DFT results

Q: What does r²SCAN give for KPbIO6 [P312]?
A: The unit-cell volume is 150.9 Å³ and the number of formula units Z is 1.